## marcasite-type RuP2 in Pnnm
GGA-PBEsol results
unit cell volume: 85.92 Å³
number of formula units Z: 2

## BaScAg2Sb4 in #99
PET-OMAD-S (machine-learned potential) results
unit cell volume: 203.5 Å³
number of formula units Z: 1

## NbVGaC in #164
r²SCAN results
volume of the conventional unit cell: 105.4 Å³
number of formula units Z: 2

## BaLa2Ni in R3m
r²SCAN results
unit cell volume (hexagonal axes): 465.1 Å³
number of atoms in the cell: 12

## YGaO2 in #157
r²SCAN results
unit cell volume (72 atoms): 1060 Å³

## Mg2RuGa in P63/mmc
MACE-MPA-0 (machine-learned potential) results
conventional cell volume (8 atoms): 144.7 Å³

## BiAs in R3m
GGA-PBE results
unit cell volume (hexagonal axes): 174.4 Å³
number of atoms in the cell: 6
volume per atom: 29.07 Å³

## H2OF3 in P2
r2SCAN+rVV10 results
volume of the conventional unit cell: 132.8 Å³
number of formula units Z: 2
volume per atom: 11.07 Å³

## MnThBr6 in #146
r²SCAN results
unit cell volume (hexagonal axes): 849.4 Å³
number of atoms in the cell: 24

## MnPtO4 in I41md
HSE results
cell volume: 237.8 Å³
number of atoms in the cell: 24

## Cu2Cr3O7 in #11
PBE+U results
cell volume V (Z = 2): 264.5 Å³

## CoCuAl2 in P21
GGA-PBEsol results
cell volume: 98.66 Å³
number of atoms in the cell: 8

## Au3Cd in #221
PET-MAD-S 1.6 (machine-learned potential) results
unit cell volume (Z = 1): 72.76 Å³

## SrPtAl in #129
r2SCAN+rVV10 results
unit-cell volume: 138.5 Å³
number of atoms in the cell: 6
volume per atom: 23.09 Å³

## rocksalt boron phosphide
HSE results
unit-cell volume: 79.33 Å³
number of formula units Z: 4

## Bi3SnIF in #164
r2SCAN+rVV10 results
volume of the conventional unit cell: 390.7 Å³
number of atoms in the cell: 12
volume per atom: 32.56 Å³